DFT results

Calculations on Cr2MoTe6 (space group C2/m) with rVV10 (remark: doubtful; another spin order may be lower) yield a net moment of 3.82 μB/formula unit.
With DFT-r2SCAN, we obtain for CoFe3N4 (space group P-43m) a net moment of 1.2 μB/formula unit.
With r2SCAN+rVV10, we obtain for OSnZn3 (space group Pm-3m) a net moment of 0.00 μB/formula unit.
Calculations on AsFe6Ga (space group P-6m2) with DFT-r2SCAN yield a net moment of 15.63 μB/formula unit.
With r2SCAN+U, we obtain for Cl8Fe3Na2 (space group R-3) a net moment of 0.00 μB/formula unit.
Calculations on CoNi2Pd (space group P-6m2) with PW91 (remark: another spin order may be lower) yield a net moment of 3.36 μB/formula unit.
With DFT-r2SCAN, we obtain for vanadyl molybdate (space group Ama2) a net moment of 0.00 μB/formula unit.
With DFT-r2SCAN, we obtain for Co2Hf3Rh (space group P4/mmm) a net moment of 2.51 μB/formula unit.
With DFT-r2SCAN, we obtain for warwickite BGaMgO4 a net moment of 0.00 μB/formula unit.
With DFT-r2SCAN, we obtain for As2Li2Pa (space group P-3m1) (remark: the magnetic order is undecided) a net moment of 0.00 μB/formula unit.
With r2SCAN+rVV10, we obtain for Cs4NaPa3Se8 (space group R-3m) a net moment of 0.00 μB/formula unit.
Calculations on SbTaTc (space group F-43m) with DFT-r2SCAN yield a net moment of 0.00 μB/formula unit.